First-principles data

| formula | symmetry | system | functional | remark | result |
|---|---|---|---|---|---|
| HfTi4Bi4 | I4/m | - | DFT-r2SCAN | - | calculated E_gap 0.00 eV |
| Pb3Sn2S5 | Immm | neutral H interstitial defect, 30-atom supercell, referenced to the pure elements | r2SCAN+SOC | doubtful: it includes the strain energy of another functional's geometry | E_f 1.17 eV |
| Ti2PtSiGe | Immm | - | DFT-HSE06 | doubtful: it includes the strain energy of another functional's geometry | formation enthalpy -0.87 eV atom⁻¹ |
| Ba3Fe2TeO9 | P63mc | - | r2SCAN+U | - | Ba root mean square displacement (1D RMSD) at 0 K 0.036 Å; Fe root mean square displacement (1D RMSD) at 0 K 0.039 Å; Te root mean square displacement (1D RMSD) at 0 K 0.029 Å; O root mean square displacement (1D RMSD) at 0 K 0.060 Å |